Computed values

When tetragonal Co₂ThPaO₈ (I4̄m2, #119) is calculated with r2SCAN+U, the shortest Co–O distance is 1.78 Å, the shortest Pa–O distance is 2.21 Å and the shortest Th–O distance is 2.32 Å.
We ran r2SCAN on monoclinic Sr₄Ir₂In₃ (C2/m, #12) and found that its shortest Ir–In distance is 2.76 Å and its shortest Sr–Ir distance is 3.02 Å.
When triclinic C₁₅H₁₄ClCuN₃O₆ (P1̄, #2) is calculated with r2SCAN+rVV10, the nearest-neighbour spacing d(C–C) is 1.37 Å, the shortest C–Cl distance is 1.74 Å and the shortest N–Cu distance is 1.92 Å.
When RbCmO2 (R-3m) is calculated with r2SCAN, the nearest-neighbour distance d(Cm–O) is 2.40 Å and the shortest Rb–O distance is 2.95 Å.